r2SCAN + spin-orbit coupling gives Sn₄CoMn (I4/m, #87) a magnetic anisotropy constant K of -0.85 MJ/m³, a magneto-crystalline anisotropy energy E_MCA of -0.32 meV per magnetic atom and a net spin magnetization of 0.10 T.